Calculated properties

With r2SCAN+U, we obtain for Cs2UOI5 (I4mm) a maximum sphere-projected spin moment of 0.83 μ_B.
Calculations on cubic AlCuNiMn (F-43m) with r²SCAN yield a bulk elastic modulus of 148 GPa.
With AM05, we obtain for TiPt5 (Cmmm) a density of states within about 0.2 eV of the Fermi energy of 0.836 states/eV per atom.
Calculations on monoclinic PaK2Se3 (C2/m) with r2SCAN+rVV10 yield an E_form of -1.66 eV/atom.